First-principles data

tetragonal Ca2Ge3Ni4Sn (#115) by DFT (r2SCAN) => Fermi-level DOS including spin-orbit effects 0.51 per eV per atom
hexagonal Hf5Si3 (#193) by DFT (r2SCAN) => Fermi-level DOS including spin-orbit effects 0.38 per eV per atom, E_coh with spin-orbit coupling 6.30 eV/atom